| formula | symmetry | theory | remark | result |
|---|---|---|---|---|
| CdMg2O3 | Cm | RPBE | - | volume of the unit cell 343.4 Å³; number of atoms in the cell 24 |
| TaFe2As3 | I4/mmm | r2SCAN+rVV10 | - | cell volume (24 atoms) 398.2 Å³ |
| L21 TiNi2In | - | LAK | - | unit cell volume (Z = 4) 234.6 Å³; volume per atom 14.66 Å³ |
| rock-salt SrO | Fm-3m | SCAN | - | volume of the conventional unit cell (Z = 4) 135.9 Å³; volume per atom 16.99 Å³ |
| WMo5 | P-3m1 | r2SCAN | - | cell volume 94.09 Å³; number of atoms in the cell 6 |
| CeNiO3 | R-3c | PBEsol | not the ground state; doubtful | volume of the unit cell (hexagonal axes) 322.5 Å³; number of formula units Z 6 |
| WIrRhAl | I4/mmm | PBEsol | - | unit-cell volume (16 atoms) 222.4 Å³ |
| PuAm4O10 | I4/mmm | r2SCAN | - | cell volume V 390.0 Å³; number of formula units Z 2 |